Calculated properties

crystal  symmetry  functional  mean Bader charge (Y) [e]  mean Bader charge (In) [e]  mean Bader charge (Se) [e]
Y4InSe3  Cmmm  r²SCAN+rVV10  1.68  -1.94  -1.59